## SrCdBiF (space group P4/nmm, no. 129)
PBEsol results
unit cell volume (8 atoms): 190.7 Å³
volume per atom: 23.84 Å³

## CI₃F₃Si (space group C2/m, no. 12)
HSE06+D3 results
unit cell volume (32 atoms): 1002 Å³

## C6H4N2S2 (space group P21/c)
r2SCAN+rVV10 results
unit cell volume (Z = 2): 332.1 Å³

## BaCuTeF (space group P4/nmm, no. 129)
r2SCAN0 results
unit cell volume: 184.3 Å³
number of formula units Z: 2

## Tl₂Hg₃S₄ (space group C2/c, no. 15)
HSE06 results
unit cell volume (36 atoms): 1036 Å³
volume per atom: 28.78 Å³

## HfZrO₄ (space group I-4m2, no. 119)
PET-OMat-S (machine-learned potential) results
unit cell volume (12 atoms): 172.4 Å³
volume per atom: 14.37 Å³

## CrB-type ScSi
vdW-DF-cx results
unit cell volume: 142.2 Å³
number of formula units Z: 4

## Ba₂Ti₂O₅ (space group P4/mmm, no. 123)
r2SCAN results
unit cell volume (9 atoms): 129.3 Å³